BaMgO2 [P4/nmm], electrons | HSE06 + spin-orbit coupling | S (600 K, doping 1e+18 cm⁻³): -506 uV/K | S (600 K, doping 1e+19 cm⁻³): -311 uV/K | S (600 K, doping 1e+20 cm⁻³): -135 uV/K
Sc₂ZrCu₄Si₄ [Immm] | r2SCAN | electronic DOS at the Fermi energy: 0.29 per eV per atom
Si₅C₂N₄ [Cm], temperature: 300, grain: 20 | Boltzmann equation in PET-MAD, on a structure that the potential relaxed and DFT didn't | wave-like tunneling fraction of κL at room temperature from the Boltzmann transport equation with a machine learning potential: 0.08 % | 4-phonon scattering normalised by total scattering for heat-transporting modes at room temperature (phonon Boltzmann equation, MLFF): 1.1 % | MFP below which phonons contribute 50% of κ_lat at room temperature (ML potential, BTE): 514.4 nm | lattice thermal conductivity along the a axis at room temperature from the Boltzmann transport equation with a machine learning interatomic potential: 211.86 W/m·K | lattice contribution to the thermal conductivity along b at room temperature (Boltzmann transport, ML interatomic potential): 195.99 W/m·K | c-axis κ_lat at room temperature from Boltzmann transport with a machine-learned force field: 199.83 W/m·K
PbGeO₃ [R3̄] | G0W0@r²SCAN, before the exciton | calculated G0W0 band gap without excitonic effects: 4.74 eV
Cu2MgSiS4 [I-42m] | r2SCAN | root mean square atomic displacement (S, ∥ c, 298 K): 0.093 Å | rms thermal displacement of S atoms normal to the c axis at 298 K: 0.093 Å
YPd₂Si [P6₃/mmc], (101̄0) surface, 7.3 Å thick | HSE06 | N(E) within ~0.2 eV of EF: 0.591 states/eV per atom
LaCoSb [Cmcm] | r2SCAN | NN Co–Sb separation: 2.54 Å | NN La–Co separation: 3.23 Å
MgHfN₂ [I4₁/amd] | r2SCAN | mass density: 8.59 g/cm3 | energy relative to the most stable decomposition products: -158 meV per atom | cohesive energy of the solid: 6.09 eV/atom
Li₂CdUCl₈ [P2/m] | r²SCAN+U | hole effective mass at 3° from the c axis: 12 m₀ | m* of holes at 3° from the normal to (100): 25 m₀
V3Ru5 [Cmmm] | r2SCAN (remark: metallic, and in good metals electrons carry most of the heat) | K/G: 2.41 | longitudinal wave velocity: 6.56 km/s | transverse elastic wave velocity vt: 3.39 km/s | mean sound speed: 3.80 km/s | Debye temperature (ΘD): 475 K | minimal lattice thermal conductivity (k_min): 1.3 W/m·K
CrSiF₆ [P1̄], temp. 600 K | r²SCAN+U | intragrain lattice thermal conductivity along a for a grain size of 100 nm: 2.0 W/m·K | lattice thermal conductivity along the b axis within a single 100 nm grain: 1.7 W/m·K | lattice thermal conductivity along the c axis within a single 100 nm grain: 2.6 W/m·K
alpha-PbO [P4/nmm] | r²SCAN + spin-orbit coupling | intrinsic Saa(900 K): -629 uV/K | intrinsic c-axis thermopower at 900 K: -328 uV/K